PtBiAs (P2_13, No. 198)
functional: r2SCAN
remark: metallic, and in good metals electrons carry most of the heat
bulk over shear modulus: 2.04
longitudinal sound speed: 3.97 km/s
transverse sound speed: 2.16 km/s
mean sound speed: 2.41 km/s
Debye temperature: 257 K
minimum lattice thermal conductivity: 0.59 W/(m K)